Calculated properties

When YWB3 (yttrium tungsten boride) (P2_1/m) is calculated with r²SCAN, the 450 nm reflectance is 46 %, the 550 nm reflectance is 47 %, the 633 nm reflectance is 49 % and the 650 nm reflectance is 50 %.
We ran r²SCAN on intermetallic CoPt3 (R-3m) and found that its 450 nm reflectance is 65 %, its 550 nm reflectance is 69 %, its 633 nm reflectance is 73 % and its 650 nm reflectance is 74 %.
When intermetallic La3Mg7Ga4 (C2/m) is calculated with r²SCAN, the 450 nm reflectance is 59 %, the 550 nm reflectance is 57 %, the 633 nm reflectance is 58 % and the 650 nm reflectance is 59 %.
We ran r²SCAN on Zr4Rh2N (zirconium rhodium nitride) (Fd-3m) and found that its 450 nm reflectance is 47 %, its 550 nm reflectance is 45 %, its 633 nm reflectance is 52 % and its 650 nm reflectance is 53 %.
We ran r²SCAN on Y5AlS4 (yttrium aluminum sulfide) (I4/m) and found that its 450 nm reflectance is 34 %, its 550 nm reflectance is 38 %, its 633 nm reflectance is 44 % and its 650 nm reflectance is 46 %.
When intermetallic CaAg3Zn2 (P6_3/mmc) is calculated with r²SCAN, the 450 nm reflectance is 75 %, the 550 nm reflectance is 80 %, the 633 nm reflectance is 77 % and the 650 nm reflectance is 78 %.
When intermetallic Sc5ZrGa6 (Cmmm) is calculated with r²SCAN, the 450 nm reflectance is 54 %, the 550 nm reflectance is 58 %, the 633 nm reflectance is 60 % and the 650 nm reflectance is 60 %.
When intermetallic TaIrAl (I4mm) is calculated with r²SCAN, the 450 nm reflectance is 46 %, the 550 nm reflectance is 49 %, the 633 nm reflectance is 49 % and the 650 nm reflectance is 48 %.
We ran r²SCAN on BaAgAu2In (I-4m2) and found that its 450 nm reflectance is 53 %, its 550 nm reflectance is 62 %, its 633 nm reflectance is 70 % and its 650 nm reflectance is 70 %.
When ScPdPtAg (Pmmm) is calculated with r²SCAN, the 450 nm reflectance is 63 %, the 550 nm reflectance is 62 %, the 633 nm reflectance is 61 % and the 650 nm reflectance is 61 %.
When Ca2CoAgN (P4/mmm) is calculated with r²SCAN, the 450 nm reflectance is 44 %, the 550 nm reflectance is 43 %, the 633 nm reflectance is 44 % and the 650 nm reflectance is 44 %.
We ran r²SCAN on Hf2SnC (hafnium tin carbide) (R3m) and found that its 450 nm reflectance is 49 %, its 550 nm reflectance is 44 %, its 633 nm reflectance is 47 % and its 650 nm reflectance is 47 %.
When intermetallic Ca2IrCu3Ga4 (P-4m2) is calculated with r²SCAN, the 450 nm reflectance is 59 %, the 550 nm reflectance is 67 %, the 633 nm reflectance is 73 % and the 650 nm reflectance is 73 %.
We ran r²SCAN on La2Pt4AgAl3 (P-4m2) and found that its 450 nm reflectance is 42 %, its 550 nm reflectance is 48 %, its 633 nm reflectance is 59 % and its 650 nm reflectance is 59 %.
When Mg3Ir2P2 (magnesium iridium phosphide) (Cmcm) is calculated with r²SCAN, the 450 nm reflectance is 41 %, the 550 nm reflectance is 39 %, the 633 nm reflectance is 46 % and the 650 nm reflectance is 47 %.
When V2WCr3 (Cmmm) is calculated with r²SCAN, the 450 nm reflectance is 58 %, the 550 nm reflectance is 59 %, the 633 nm reflectance is 56 % and the 650 nm reflectance is 55 %.
We ran r²SCAN+rVV10 on Na3N (Pm-3m) and found that its 450 nm reflectance is 39 %, its 550 nm reflectance is 17 %, its 633 nm reflectance is 19 % and its 650 nm reflectance is 20 %.
We ran r²SCAN on YMgAg4 (C2/m) and found that its 450 nm reflectance is 50 %, its 550 nm reflectance is 53 %, its 633 nm reflectance is 61 % and its 650 nm reflectance is 62 %.
When intermetallic NbMnPt6 (P4/mmm) is calculated with r²SCAN, the 450 nm reflectance is 63 %, the 550 nm reflectance is 63 %, the 633 nm reflectance is 63 % and the 650 nm reflectance is 62 %.
We ran r²SCAN on CaRhIrAs2 (calcium rhodium iridium arsenide) (I-4m2) and found that its 450 nm reflectance is 41 %, its 550 nm reflectance is 43 %, its 633 nm reflectance is 48 % and its 650 nm reflectance is 48 %.
We ran r²SCAN on intermetallic Y8Ru3Pt2 (Cmmm) and found that its 450 nm reflectance is 48 %, its 550 nm reflectance is 51 %, its 633 nm reflectance is 50 % and its 650 nm reflectance is 49 %.
When intermetallic ZrTi2Ni (Cmcm) is calculated with r²SCAN, the 450 nm reflectance is 53 %, the 550 nm reflectance is 55 %, the 633 nm reflectance is 60 % and the 650 nm reflectance is 60 %.
When intermetallic La2Pd4AuZn3 (P-4m2) is calculated with r²SCAN, the 450 nm reflectance is 48 %, the 550 nm reflectance is 47 %, the 633 nm reflectance is 60 % and the 650 nm reflectance is 62 %.
We ran r²SCAN on intermetallic CuAu4ZnAl2 (R-3m) and found that its 450 nm reflectance is 67 %, its 550 nm reflectance is 67 %, its 633 nm reflectance is 66 % and its 650 nm reflectance is 66 %.
We ran r²SCAN on intermetallic TaRhPt (Imm2) and found that its 450 nm reflectance is 54 %, its 550 nm reflectance is 51 %, its 633 nm reflectance is 52 % and its 650 nm reflectance is 52 %.
We ran r²SCAN on SnP (I4mm) and found that its 450 nm reflectance is 63 %, its 550 nm reflectance is 51 %, its 633 nm reflectance is 43 % and its 650 nm reflectance is 41 %.
We ran r²SCAN on intermetallic Y2Pd2In (Cmmm) and found that its 450 nm reflectance is 42 %, its 550 nm reflectance is 48 %, its 633 nm reflectance is 56 % and its 650 nm reflectance is 57 %.
When intermetallic SrMgPt2Ga4 (Amm2) is calculated with r²SCAN, the 450 nm reflectance is 54 %, the 550 nm reflectance is 58 %, the 633 nm reflectance is 63 % and the 650 nm reflectance is 63 %.
When La2Mg16Al (R3m) is calculated with r²SCAN, the 450 nm reflectance is 70 %, the 550 nm reflectance is 72 %, the 633 nm reflectance is 76 % and the 650 nm reflectance is 76 %.
We ran r²SCAN on Cu2C2N3H2Cl2 (Imma) and found that its 450 nm reflectance is 12 %, its 550 nm reflectance is 10 %, its 633 nm reflectance is 8 % and its 650 nm reflectance is 8 %.
When TiNb3C4 (Cmmm) is calculated with r²SCAN, the 450 nm reflectance is 35 %, the 550 nm reflectance is 35 %, the 633 nm reflectance is 39 % and the 650 nm reflectance is 40 %.
When intermetallic PdAgZn4 (Cmmm) is calculated with r²SCAN, the 450 nm reflectance is 50 %, the 550 nm reflectance is 71 %, the 633 nm reflectance is 77 % and the 650 nm reflectance is 78 %.